Simulation summary

Formula & Symmetry & Method & Result \\
\hline
Ti$_{4}$MoBi & C2/m & DFT (r2SCAN) & Ti 3d partial density of states at the Fermi level per eV per Ti atom 0.55; Mo 4d partial density of states at the Fermi level per eV per Mo atom 0.50; Bi 6s partial density of states at the Fermi level per eV per Bi atom 0.019; Bi 6p partial density of states at the Fermi level per eV per Bi atom 0.12 \\
La$_{2}$CuRhO$_{6}$ & P$\bar{1}$ & r2SCAN+U & La 5d partial density of states at the Fermi level per eV per La atom 0.020; La 4f partial density of states at the Fermi level per eV per La atom 0.008; Cu 3d partial density of states at the Fermi level per eV per Cu atom 0.048; Rh 4d partial density of states at the Fermi level per eV per Rh atom 0.71; O 2p partial density of states at the Fermi level per eV per O atom 0.094 \\
Sr$_{2}$CrPt$_{3}$As$_{4}$ & P$\bar{4}$m2 & DFT (r2SCAN) & Sr 4d partial density of states at the Fermi level per eV per Sr atom 0.14; Cr 3d partial density of states at the Fermi level per eV per Cr atom 0.56; Pt 5d partial density of states at the Fermi level per eV per Pt atom 0.23; As 4s partial density of states at the Fermi level per eV per As atom 0.032; As 4p partial density of states at the Fermi level per eV per As atom 0.24 \\
ScTa$_{4}$C$_{5}$ & R$\bar{3}$m & DFT (r2SCAN) & Sc 3d partial density of states at the Fermi level per eV per Sc atom 0.17; Ta 5d partial density of states at the Fermi level per eV per Ta atom 0.40; C 2p partial density of states at the Fermi level per eV per C atom 0.15 \\
La3Zn2Ge & P-3m1 & DFT (r2SCAN) & La 5d partial density of states at the Fermi level per eV per La atom 1.27; La 4f partial density of states at the Fermi level per eV per La atom 0.14; Zn 3d partial density of states at the Fermi level per eV per Zn atom 0.012; Ge 4s partial density of states at the Fermi level per eV per Ge atom 0.027; Ge 4p partial density of states at the Fermi level per eV per Ge atom 0.43 \\
Sr2CdPtO6 & P21/c & DFT (r2SCAN) & Sr 4d partial density of states at the Fermi level per eV per Sr atom 0.083; Cd 4d partial density of states at the Fermi level per eV per Cd atom 0.044; Pt 5d partial density of states at the Fermi level per eV per Pt atom 1.56; O 2p partial density of states at the Fermi level per eV per O atom 0.46 \\
Sc$_{2}$NbRu$_{5}$Si$_{2}$ & P4/mbm & DFT (r2SCAN) & Sc 3d partial density of states at the Fermi level per eV per Sc atom 0.28; Nb 4d partial density of states at the Fermi level per eV per Nb atom 0.24; Ru 4d partial density of states at the Fermi level per eV per Ru atom 0.40; Si 3p partial density of states at the Fermi level per eV per Si atom 0.20 \\
HoZn$_{3}$ & Pnma & DFT (r2SCAN) & Ho 5d partial density of states at the Fermi level per eV per Ho atom 0.95; Zn 3d partial density of states at the Fermi level per eV per Zn atom 0.010 \\
Ba7Pd4Pt & Cm & DFT (r2SCAN) & Ba 5d partial density of states at the Fermi level per eV per Ba atom 0.56; Pd 4d partial density of states at the Fermi level per eV per Pd atom 0.049; Pt 5d partial density of states at the Fermi level per eV per Pt atom 0.038 \\
VRu$_{3}$Ir & P2$_{1}$/m & DFT (r2SCAN) & V 3d partial density of states at the Fermi level per eV per V atom 0.95; Ru 4d partial density of states at the Fermi level per eV per Ru atom 0.73; Ir 5d partial density of states at the Fermi level per eV per Ir atom 0.51 \\
Cs$_{2}$Tl$_{2}$Te$_{2}$Se & C2/m & r2SCAN+rVV10 & Tl 6s partial density of states at the Fermi level per eV per Tl atom 0.065; Tl 6p partial density of states at the Fermi level per eV per Tl atom 0.021; Te 5s partial density of states at the Fermi level per eV per Te atom 0.002; Te 5p partial density of states at the Fermi level per eV per Te atom 0.16; Se 4p partial density of states at the Fermi level per eV per Se atom 0.019 \\
V6PdGe & Pm-3 & DFT (r2SCAN) & V 3d partial density of states at the Fermi level per eV per V atom 1.30; Pd 4d partial density of states at the Fermi level per eV per Pd atom 0.45; Ge 4s partial density of states at the Fermi level per eV per Ge atom 0.021; Ge 4p partial density of states at the Fermi level per eV per Ge atom 0.21 \\